{"compound": "orthorhombic Pb₃Ta₂Nb₂O₁₃", "space_group": "Pmma, no. 51", "system": "Pb-site Tl", "method": "r²SCAN", "Huang–Rhys parameter S of the defect center": 19.5}